{"formula": "InNbO4", "sg": "P2/c", "case": "Nb vacancy", "xc": "r2SCAN with HSE06 band edges", "remark": "further charges may be stable", "E(-1/-4) - E_VBM [eV]": 2.63, "E_CBM - E(-1/-4) [eV]": 2.18, "E(-4/-5) - E_VBM [eV]": 2.63, "E_CBM - E(-4/-5) [eV]": 2.17}